DFT results

formula & space group & system & functional & Seebeck coefficient at 900 K (doping 1e+18 per cm³) [μV/K] & Seebeck coefficient at 900 K (doping 1e+19 per cm³) [μV/K] & Seebeck coefficient at 900 K (doping 1e+20 per cm³) [μV/K] \\
\hline
GaN$_{3}$Sr$_{3}$ & P6$_{3}$/m, No. 176 & negative charge carriers (e⁻) & HSE06 with spin–orbit coupling & -466 & -272 & -108 \\